r2SCAN+rVV10 run on SrNi3S3 (P63/m) finished: Drude plasma frequency for E ∥ a = 0.66 eV, ħω_p,b = 0.66 eV, ω_p,c = 4.57 eV, highest Drude plasma frequency along any direction = 4.57 eV
r2SCAN+rVV10 run on TaAu3 (I4/mmm) finished: Drude plasma frequency for E ∥ a = 4.44 eV, ħω_p,b = 4.44 eV, ω_p,c = 4.36 eV, highest Drude plasma frequency along any direction = 4.44 eV
r2SCAN+rVV10 run on ScRh4In3 (I4/mmm) finished: Drude plasma frequency for E ∥ a = 4.31 eV, ħω_p,b = 4.31 eV, ω_p,c = 3.14 eV, highest Drude plasma frequency along any direction = 4.31 eV
r2SCAN+rVV10 run on Ba3Ag2 (R-3) finished: Drude plasma frequency for E ∥ a = 1.73 eV, ħω_p,b = 1.73 eV, ω_p,c = 1.76 eV, highest Drude plasma frequency along any direction = 1.76 eV